Simulation summary

Compound  Symmetry  System  Theory  Remark  Result
Mg8Ag6In  R-3  -  DFT (r2SCAN)  -  states at the Fermi level 0.41 per eV per atom
La₂H₄S  R3̄m  at 600 kelvin  DFT (r2SCAN)  -  frequency below which heat is carried in 100 nm grains (50%) 97 cm-1; frequency below which heat is carried in 100 nm grains (90%) 165 cm-1
PtNiAgAl3  P3m1  -  DFT (PBEsol)  -  bulk modulus 142 GPa
ZrMo2SiC4  P3m1  (11-20) surface, 6.8 Å film  HISS+SOC  doubtful  surface electron affinity 3.9 eV
Cu2HfSe3  C2/m  interstitial Hf  r2SCAN with HSE06 band edges  -  transition level above valence band (+4/+3) 0.72 eV; transition level below conduction band (+4/+3) 0.55 eV
Ni₆SnGe  P6̄m2  -  DFT (r2SCAN)  -  unscreened plasma energy of free electrons 4.07 eV; least unscreened plasma energy over polarisations 3.24 eV; lowest plasmon 17.42 eV; plasmonic quality −ε1/ε2 at 633 nm 0.31; sunlight absorbed by an opaque piece 38 %; daylight through a 10 nm film 27 %
Ba₂MnV₂O₈(OH)  P2₁/m  -  r2SCAN+U  -  shear modulus 37.9 GPa; Young's modulus 98.1 GPa; Poisson ratio 0.29; density 4.66 g/cm³; hydrostatic bulk modulus 78.0 GPa; universal anisotropy index 0.39
Hf₃NbMn₈  P3m1  -  DFT (r2SCAN)  -  largest spin moment within a sphere 3.14 μB
IrAsTe (100)  P2₁/c  12.4 Å slab  GW (G₀W₀@r2SCAN)  -  computed band gap 1.0 eV
Ge₃TeSe₂  P2₁/m  -  r2SCAN + SOC  The undoped crystal's own electrons and holes change the coefficient by 10 μV/K or more up to 10¹⁸ per cm³ at 300 K, up to 10¹⁹ at 600 K and up to 10²⁰ at 900 K, and the second set's often at heavier doping and lower temperature too. Those values, of which some even have their sign reversed, hang on the gap, and on giving electrons and holes the same relaxation time. r2SCAN usually makes a gap too narrow. HSE06 gives these bands a gap of 0.42 eV  undoped conductivity over relaxation time (300 K) 0.024 ×10¹⁸ per Ω m s; undoped conductivity over relaxation time (600 K) 0.58 ×10¹⁸ per Ω m s; undoped conductivity over relaxation time (900 K) 2.0 ×10¹⁸ per Ω m s
Ta4NiGa  I422  -  DFT (r2SCAN)  -  mean Bader charge (Ta) 0.62 e; mean Bader charge (Ni) -1.38 e; mean Bader charge (Ga) -1.11 e
Tl₃AgU₂S₆  C2/m  -  r2SCAN+rVV10  -  formation energy -1.1 eV per atom
ZnC2N2S2  C2/m  -  r2SCAN+rVV10  doubtful  hole mass (harmonic mean over directions) 0.994 m_e
HfS₂/ZrNI bilayer  -  -  r2SCAN+rVV10 with HSE06 band edges  -  electron barrier from the lower sheet into the upper -0.660 eV
Pd3AuSb  C2/c  -  DFT (r2SCAN)  -  absorption of a small sphere in water (400 to 700 nm) 21 μm²/μm³; absorption of a small sphere in water (700 to 1350 nm) 5.5 μm²/μm³
Sr₂FeAuO₆  C2/m  -  r2SCAN+U  -  elastic constant (C44) 5.3 GPa; elastic constant (C55) 70.8 GPa; elastic constant (C66) 11.4 GPa; elastic constant (C15) 5.4 GPa; elastic constant (C25) -3.9 GPa; elastic constant (C35) -13.4 GPa